1. sodium nickel telluride (NaNi2Te3) (R-3m, no. 166): r2SCAN meta-GGA volume of the unit cell (hexagonal axes) 914.0 Å³, number of formula units Z 6, volume per atom 25.39 Å³
2. MgMoO4 (Cmcm): PET-OMAD-S (machine-learned potential) volume of the unit cell (24 atoms) 314.8 Å³
3. Cs2 F3 I1 Pd1 (Amm2, no. 38): SevenNet-l3i5 (machine-learned potential) volume of the unit cell (Z = 2) 406.2 Å³, volume per atom 29.01 Å³
4. PdGe (P213): PET-OMAD-S (machine-learned potential) volume of the unit cell 122.3 Å³, number of atoms in the cell 8
5. intermetallic Zn3Ag (P-6m2, no. 187): r2SCAN+rVV10 volume of the unit cell (4 atoms) 59.36 Å³, volume per atom 14.84 Å³
6. C14H4S12 (P-1): rVV10 volume of the unit cell 454.8 Å³, number of atoms in the cell 30, volume per atom 15.16 Å³
7. Nb3W5 (Cmmm): HSE06 hybrid DFT volume of the unit cell (16 atoms) 262.3 Å³, volume per atom 16.40 Å³
8. C1 La4 S2 Se1 (P2/m, no. 10): MS-PBEl volume of the unit cell 203.0 Å³, number of atoms in the cell 8